First-principles data

PBE run on hexagonal BaSe₃V finished: total spin moment per formula unit = 0.93 μB
r2SCAN run on CuGdSi₂ in Cmcm finished: total spin moment per formula unit = 0.00 μB
r2SCAN run on Cu₂O₄TlV in P4₂/n finished: total spin moment per formula unit = 0.00 μB
HSE06 run on InNbO3 in Fd-3m finished: total spin moment per formula unit = 0.00 μB
r2SCAN run on MoRhSi in Pnma (remark: the magnetic order is undecided) finished: total spin moment per formula unit = 0.00 μB
r2SCAN run on Mn₂Pt₅Zn in Pbam finished: total spin moment per formula unit = 8.9 μB
r2SCAN+rVV10 run on I₄K₂Sr in Imma finished: total spin moment per formula unit = 0.00 μB
HISS run on Fe4CoNi15 in P4/mmm (remark: another spin order may be lower) finished: total spin moment per formula unit = 27.66 μB
r2SCAN run on 2H-SeZn finished: total spin moment per formula unit = 0.00 μB
PBEsol+SOC run on PrCu2Ge2 in I4/mmm (remark: other calculations of this phase find no net moment) finished: total spin moment per formula unit = 2.03 μB
r2SCAN run on Al₆CuPt₂ in P3̄m1 finished: total spin moment per formula unit = 0.00 μB
r2SCAN+rVV10 run on CdN₁₄P₈ in Cmce finished: total spin moment per formula unit = 0.00 μB
HSE06 run on rock salt CaO in Fm3̄m finished: total spin moment per formula unit = 0.00 μB
r2SCAN+U+rVV10 run on Cl₉K₃MnTh in R3̄ (remark: the magnetic order is undecided) finished: total spin moment per formula unit = 0.00 μB
r2SCAN run on MnO2 in P42/m finished: total spin moment per formula unit = 0.00 μB
PBEsol run on Ir₂LuPa in P2₁/c finished: total spin moment per formula unit = 0.00 μB
HSE06 run on IrNi₃Pt₅ in P31m (remark: another spin order may be lower) finished: total spin moment per formula unit = 6.24 μB
HSE06 run on Cu2Ga2Se3S in Pm finished: total spin moment per formula unit = 0.00 μB
r2SCAN run on B₂Be₃IrLa₃ in P6̄2m finished: total spin moment per formula unit = 1.31 μB
r2SCAN+SOC run on Cu₂DyLaSi₂ in P3̄m1 (remark: another spin order may be lower) finished: total spin moment per formula unit = 4.71 μB
r2SCAN+rVV10 run on AuI₄Li in P1̄ finished: total spin moment per formula unit = 0.00 μB
PBE run on CsNb₂O₈S₂Sr₂Ta in P4/mmm finished: total spin moment per formula unit = 0.00 μB
r2SCAN run on CuReO4 in P63 finished: total spin moment per formula unit = 0.00 μB
r2SCAN run on C₂TaTi₂ in C2/c finished: total spin moment per formula unit = 0.00 μB